First-principles data

Calculations on the (11-1) surface of Ag2InGaTe2Se2 in C2 (ending in Ag over Se, from the bulk band edges) with DFT-HSE06 yield a surface ionization energy of 5.71 eV. With r2SCAN+rVV10, we obtain for aluminum silicon boron oxide glass (Al0.55Si0.4B0.05O1.7) (remark: a learned potential made the glass) a mean Born charge (Al) of 2.72 e, a mean Born charge (B) of 2.15 e, a mean Born charge (O) of -1.69 e and a mean Born charge (Si) of 3.19 e. With DFT-r2SCAN, we obtain for Ca2MgIr4Ge3 in P-4m2 a reflectance (450 nm) of 53 %, a reflectance (550 nm) of 54 %, a reflectance (633 nm) of 52 % and a reflectance (650 nm) of 52 %. With r2SCAN+rVV10, we obtain for OsSe2Br12 in C2/m a bulk over shear modulus of 2.32, a longitudinal sound speed of 2.03 km/s, a transverse sound speed of 1.06 km/s, a mean sound speed of 1.19 km/s, a Debye temperature of 113 K and a minimum lattice thermal conductivity of 0.24 W/(m K). Calculations on the point defect O_i in ZrMo2O8 in C2/m with DFT-HSE06 yield a transition level above valence band (+4/+3) of 0.13 eV, a transition level below conduction band (+4/+3) of 4.29 eV, a transition level above valence band (+3/+2) of 0.89 eV, a transition level below conduction band (+3/+2) of 3.54 eV, a transition level above valence band (+2/+1) of 1.09 eV and a transition level below conduction band (+2/+1) of 3.34 eV. With r2SCAN+rVV10, we obtain for Be(IO3)2 in C2/c a nearest neighbours (Be–O) of 1.62 Å and a nearest neighbours (I–O) of 1.81 Å. With r2SCAN with HSE06 band edges, we obtain for Hf on GaN(0001) (remark: this method failed its lab check) an electron barrier of 2.26 eV and a hole barrier of 0.89 eV. Calculations on the point defect V_S⁰ in Pb6S2Se3Te in P-3m1 (36-atom cell) with HISS yield a calculated widest gap near the Fermi level of 0.567 eV and a calculated gap between filled and empty levels of 0.567 eV.